Within r2SCAN+rVV10, LaAsSe (Pnma) is found to have a cell volume V (12 atoms) of 305.5 Å³ and a volume per atom of 25.46 Å³.
Within r²SCAN, In5Sn (C2/m) is found to have a cell volume V (Z = 2) of 324.5 Å³.
β-InSe (P63/mmc) was studied in DFT-LDA, where its cell volume V (Z = 4) equals 224.3 Å³.
Within HSE, TaMoB2 (C2) is found to have a cell volume V of 85.26 Å³ and a number of atoms in the cell of 8.
Within r²SCAN, Sr2Lu2O5 (P2_1/m) is found to have a cell volume V of 267.1 Å³, a number of formula units Z of 2 and a volume per atom of 14.84 Å³.
NbSnS4 (P2/m) was studied in rev-vdW-DF2, where its cell volume V (Z = 1) equals 132.3 Å³.
Within PET-MAD-S 1.6 (machine-learned potential), Zr3Pd4As4 (I-42m) is found to have a cell volume V of 434.2 Å³, a number of atoms in the cell of 22 and a volume per atom of 19.74 Å³.
Pb4Hg4Se7S (P3m1) was studied in HSE, where its cell volume V equals 475.0 Å³ and its number of atoms in the cell equals 16.
Cd2Zn3S5 (R3m) was studied in WC, where its cell volume V (hexagonal axes) equals 636.2 Å³, its number of atoms in the cell equals 30 and its volume per atom equals 21.21 Å³.
Ca2Sc4P3O2 (I4/mmm) was studied in r²SCAN, where its cell volume V (22 atoms) equals 392.9 Å³.
MgO (P3m1) was studied in SevenNet-0 (machine-learned potential), where its cell volume V equals 123.0 Å³, its number of atoms in the cell equals 10 and its volume per atom equals 12.30 Å³.
Within r²SCAN, Cu2In3Ga (P-4m2) is found to have a cell volume V (6 atoms) of 117.8 Å³.
Within HSE, UPd2Ge2 (I4/mmm) (remark: not the ground state; doubtful) is found to have a cell volume V (Z = 2) of 186.9 Å³.
Co3Cu (P4/mmm) was studied in SevenNet-l3i5 (machine-learned potential), where its cell volume V equals 44.23 Å³ and its number of atoms in the cell equals 4.
Within r2SCAN+D3(BJ), Zn3InGaS6 (R3m) is found to have a cell volume V (hexagonal axes) of 667.0 Å³ and a number of formula units Z of 3.
Within vdW-DF-cx, B2 LuMg (Pm-3m) is found to have a cell volume V of 50.02 Å³ and a number of formula units Z of 1.
Within PET-MAD-S 1.6+D3(BJ) (machine-learned potential), monoclinic LaNbO4 is found to have a cell volume V of 328.1 Å³ and a number of formula units Z of 4.
cubic SrZrO3 was studied in DFT-LDA, where its cell volume V (5 atoms) equals 69.06 Å³ and its volume per atom equals 13.81 Å³.
VW3CN3 (Pmm2) was studied in r2SCAN-L, where its cell volume V (Z = 1) equals 79.91 Å³.
Within PBEsol+U, MgZnO2 (P-4m2) is found to have a cell volume V of 47.65 Å³ and a number of formula units Z of 1.
Within GGA-PBE, Rb3ScBr6 (P2_1/c) is found to have a cell volume V of 787.0 Å³, a number of formula units Z of 2 and a volume per atom of 39.35 Å³.
Sc2ZrCoCu2Al3 (Amm2) was studied in r2SCAN+rVV10, where its cell volume V equals 290.9 Å³ and its number of atoms in the cell equals 18.
C10H10O4Te2 (P-1) was studied in rVV10, where its cell volume V equals 292.8 Å³ and its number of formula units Z equals 1.
Within GGA-PBE, La5Sn3 (P63/mcm) is found to have a cell volume V of 551.9 Å³ and a number of atoms in the cell of 16.